Computed values

Q: What does r2SCAN+rVV10 give for γ-InSe?
A: The barrier to sliding is 1.47 meV/Å².

Q: What does optB86b-vdW give for Al2CCl2 [R-3m]?
A: The barrier to sliding is 0.79 meV/Å².

Task: estimate the r2SCAN+rVV10 result for V2CS2 [P-3m1].
Answer: barrier to sliding 2.58 meV/Å²

Q: What does r2SCAN+rVV10 give for Y2GeCl2 [R-3m]?
A: The barrier to sliding is 1.82 meV/Å².